{"formula": "FrPbF3", "sg": "R3m", "xc": "r²SCAN+rVV10", "cell volume (hexagonal axes) [Å³]": 333.3, "number of atoms in the cell": 15, "volume per atom [Å³]": 22.22}
{"formula": "Sn2SiGeO8", "sg": "No. 71", "xc": "PBEsol", "volume of the unit cell (24 atoms) [Å³]": 248.8}
{"formula": "Cs2PtCl3I3", "sg": "No. 160", "xc": "PBE", "volume of the conventional unit cell (hexagonal axes, 27 atoms) [Å³]": 1084}
{"formula": "intermetallic TiIr2Cu", "sg": "No. 123", "xc": "SCAN+rVV10", "volume of the unit cell (4 atoms) [Å³]": 53.00}
{"formula": "intermetallic Ni3Cu2Pt", "sg": "No. 12", "xc": "SevenNet-0 (machine-learned potential)", "unit cell volume (Z = 2) [Å³]": 143.6}
{"formula": "Mg3S2Te", "sg": "No. 8", "xc": "PET-MAD-S 1.6 (machine-learned potential)", "cell volume [Å³]": 623.1, "number of atoms in the cell": 24}
{"formula": "tin bromide (SnBr2)", "sg": "No. 62", "xc": "LDA", "unit cell volume [Å³]": 346.1, "number of atoms in the cell": 12, "volume per atom [Å³]": 28.84}
{"formula": "Ga3BN3P", "sg": "P3m1", "xc": "PBEsol", "volume of the unit cell [Å³]": 92.29, "number of atoms in the cell": 8, "volume per atom [Å³]": 11.54}
{"formula": "intermetallic LiAu6Cd", "sg": "No. 123", "xc": "PBEsol", "conventional cell volume (8 atoms) [Å³]": 133.3}
{"formula": "α-CoI2", "sg": "P-3m1", "xc": "PBE", "unit cell volume [Å³]": 96.69, "number of formula units Z": 1, "volume per atom [Å³]": 32.23}
{"formula": "rubidium sodium phosphide (Rb2NaP)", "sg": "No. 194", "xc": "B1WC", "unit cell volume [Å³]": 263.1, "number of atoms in the cell": 8}
{"formula": "cesium actinium molybdenum oxide (CsAcMo2O8)", "sg": "No. 82", "xc": "r2SCAN", "unit cell volume (Z = 2) [Å³]": 408.5}